1. LaPt₂B₂C (space group I4/mmm): r²SCAN cell volume V (12 atoms) 162.1 Å³
2. YPt2Zn3 (space group Immm): r²SCAN cell volume V 426.0 Å³, number of formula units Z 4
3. MgBe₃S₃Se (space group Pmm2): HSE cell volume V (8 atoms) 134.7 Å³
4. Si₆BiAs₃ (space group P3̄m1): r2SCAN+rVV10 cell volume V 468.2 Å³, number of formula units Z 2
5. GaAl₂BP₄ (space group P3m1): HSE cell volume V 145.5 Å³, number of formula units Z 1, volume per atom 18.19 Å³
6. TaIrCu2Ni2 (space group Imm2): MS-PBEl cell volume V 145.6 Å³, number of atoms in the cell 12, volume per atom 12.13 Å³
7. BaHSeI (space group P6₃mc): r²SCAN cell volume V 286.9 Å³, number of formula units Z 2, volume per atom 35.86 Å³
8. Na₄SSe (space group P4/mmm): PET-MAD-S 1.6 (machine-learned potential) cell volume V 146.4 Å³, number of formula units Z 1
9. Cu₂Ni₃Sn₂ (space group C2/m): GGA-PBEsol cell volume V (14 atoms) 215.7 Å³
10. Ir5Cd (space group P4/mmm): optB88-vdW cell volume V 92.04 Å³, number of atoms in the cell 6
11. MgZnAsH (space group R3̄m): GGA-PBEsol cell volume V (hexagonal axes) 364.3 Å³, number of atoms in the cell 24, volume per atom 15.18 Å³
12. Na₂Si₂S₅ (space group Cmcm): r2SCAN+rVV10 cell volume V 1639 Å³, number of atoms in the cell 72, volume per atom 22.77 Å³
13. MgNi₄S₅ (space group I4/mmm): r2SCAN+rVV10 cell volume V (Z = 2) 291.8 Å³, volume per atom 14.59 Å³
14. BaSr₃Cu₄Sb₄ (space group C2/m): GGA-PBEsol cell volume V 621.7 Å³, number of formula units Z 2
15. Ti₃Cd₂B₄ (space group P3̄m1): r²SCAN cell volume V (9 atoms) 109.8 Å³
16. Hf₅Cr (space group Cmmm): r²SCAN cell volume V (Z = 2) 244.8 Å³
17. Ta₆O (space group C2/m): r²SCAN cell volume V (Z = 2) 227.8 Å³
18. W₂Nb₂GeSi₇ (space group Pm): GGA-PBE cell volume V (12 atoms) 173.4 Å³
19. Sr₂CoSbO₆ (space group P2₁/c): r2SCAN+U cell volume V 247.6 Å³, number of formula units Z 2
20. Ba₂NiPtRu₂Ge₄ (space group P4̄m2): r²SCAN cell volume V (Z = 1) 213.0 Å³
21. PdPt₃Cu₄ (space group Im3̄m): EAM (force field) cell volume V 202.0 Å³, number of formula units Z 2
22. CsK₂I₃ (space group P3̄m1): WC cell volume V 281.4 Å³, number of atoms in the cell 6, volume per atom 46.90 Å³
23. Ni₇Pd (space group P4/mmm): r²SCAN cell volume V 89.12 Å³, number of formula units Z 1
24. ZrWCB (space group R3m): rev-vdW-DF2 cell volume V (hexagonal axes) 142.9 Å³, number of atoms in the cell 12, volume per atom 11.91 Å³